{"formula": "Sc2HfRu3Si3", "sg": "#38", "xc": "DFT (r2SCAN)", "44 component of the elastic stiffness tensor in Voigt notation [GPa]": 114, "55 component of the elastic stiffness tensor in Voigt notation [GPa]": 137, "66 component of the elastic stiffness tensor in Voigt notation [GPa]": 135}